Computed values

Q: What does r2SCAN + spin-orbit coupling give for holes in BaLaCuSeS$_{2}$ (space group Cmcm)?
A: The absolute Seebeck coefficient S(T = 600 K) at doping level N = 1e+18 cm⁻³ is 693 μV K⁻¹, the absolute Seebeck coefficient S(T = 600 K) at doping level N = 1e+19 cm⁻³ is 495 μV K⁻¹, the absolute Seebeck coefficient S(T = 600 K) at doping level N = 1e+20 cm⁻³ is 305 μV K⁻¹ and the absolute Seebeck coefficient S(T = 600 K) at doping level N = 1e+21 cm⁻³ is 146 μV K⁻¹.